Calculated properties

With DFT (r2SCAN), we obtain for monoclinic Ag3PdSr [P2_1/m] a palladium 4d occupation number per atom of 9.6, a centre of gravity of the occupied Pd 4d states with respect to the Fermi energy of -2.42 eV, a silver 4d occupation number per atom of 9.9 and a centre of gravity of the occupied Ag 4d states with respect to the Fermi energy of -4.73 eV.

Calculations on orthorhombic BaO4Y2 [Pnma] with Boltzmann equation in r2SCAN yield a ratio of coherence conductivity κ_c to total lattice thermal conductivity κ_L at 600 K (BTE with the r2SCAN functional) of 18.89 %, a ratio of largest to smallest principal lattice thermal conductivity at 600 K from the phonon Boltzmann equation at the r²SCAN level of 2.32, a 600 K lattice thermal conductivity (LTC) in the lowest-κ direction from r2SCAN Boltzmann transport calculations of 1.85 W/(m·K), a mean ratio of phonon line width to phonon frequency at 600 K (DFT-BTE, r2SCAN) of 4.79 % and a directionally averaged lattice contribution to the thermal conductivity at 600 K (DFT, r2SCAN) of 2.77 W/(m·K).

With HSEsol, we obtain for tetragonal CHf3N2Ti [I4mm] an electronic density of states near the Fermi level (within about 0.2 eV) of 0.367 states/eV per atom.

Calculations on Ra2NiSb2 [C2/m] with r2SCAN+rVV10 yield an average Bader volume of Ra of 33.9 Å³, an average Bader volume of Ni of 21.1 Å³ and an average Bader volume of Sb of 41.4 Å³.

With r2SCAN shifted to the HSE06 gap, we obtain for orthorhombic NaO4SiSm [Pnma] (remark: 4f levels left out) an optical absorption edge at 1 μm⁻¹ (direct transitions only) of 6.48 eV, a theoretical E_onset − E_g of 0.67 eV, an optical absorption edge at 10 μm⁻¹ (direct transitions only) of 7.24 eV, an α at 589 nm (direct transitions only) of 0.00 per μm and a η_max of an ideal 0.5 μm thick solar cell (direct transitions only) of 0.0 %.

With hybrid DFT (HSE06), we obtain for cubic BeSe4Zn3 [P-43m] an atomic volume of 21.5 A^3/atom.

Calculations on tetragonal CeCuSb2 [P4/nmm] with DFT (r2SCAN) yield a magnitude of the Ce spin magnetic moment with spin-orbit coupling of 0.92 μ_B.

With r2SCAN+U, we obtain for a disordered solid solution of Zn0.25Ni0.75O [Fm-3m] an average magnitude of the local Ni spin moment (atomic spheres) of 1.67 μ_B.

Calculations on orthorhombic C5H6O3 [P2_12_12_1] with hybrid DFT (HSE06) yield a theoretical VBM–CBM gap of 6.26 eV.

With DFT (r2SCAN), we obtain for orthorhombic Mo5V6W [Immm] an elastic constant C11 of 323 GPa, an elastic constant C12 of 163 GPa, an elastic constant C13 of 236 GPa, an elastic constant C22 of 391 GPa, an elastic constant C23 of 163 GPa and an elastic constant C33 of 325 GPa.

Calculations on monoclinic BaF7MoZn [P2_1/c] with hybrid DFT (HSE06) yield a theoretical smallest direct gap of 4.47 eV.

Calculations on tetragonal AuCa2Pd4Sn3 [P-4m2] with DFT (r2SCAN) yield a Ca 3d PDOS at E_F (states/eV/Ca atom) of 0.33, a Pd 4d PDOS at E_F (states/eV/Pd atom) of 0.29, an Au 5d PDOS at E_F (states/eV/Au atom) of 0.087, a Sn 5s PDOS at E_F (states/eV/Sn atom) of 0.049 and a Sn 5p PDOS at E_F (states/eV/Sn atom) of 0.67.

With r2SCAN + SOC, we obtain for MgHfCo2 [P4/mmm] a m_L(Co) with spins along the c direction of 0.051 μ_B and a cobalt orbital moment m_orb for S ∥ a of 0.050 μ_B.

With r2SCAN with HSE06 band edges, we obtain for Pb_i in trigonal As2O6Pb [P-31m] (growth conditions giving the lowest defect formation energy) (remark: further charges may be stable) a defect formation energy with E_F halfway between the VBM and CBM of 3.98 eV.

Calculations on tetragonal AuBr3Cs perovskite (biaxially strained by -0.8% in the (001) plane) with DFT (r2SCAN) yield an atomic volume of 34.4 A^3/atom.

Calculations on tetragonal RhVZn [P4/nmm] with DFT (r2SCAN) yield an EFG tensor eigenvalue V_zz for Zn of -1.05 ×10²¹ V/m², an electric field gradient asymmetry η at the zinc nucleus of 0.00, a magnitude of C_Q(Zn) of 3.11 MHz and a highest-frequency Zn NQR line of 0.932 MHz.